compound; symmetry; theory; density [g/cm3]; ΔE vs. competing phases [meV atom⁻¹]; cohesive energy (E_coh) [eV/atom]; N(EF) [per eV per atom]
Sc3CuB; R-3c; GGA-PBE; 3.63; 272; 4.53; 1.54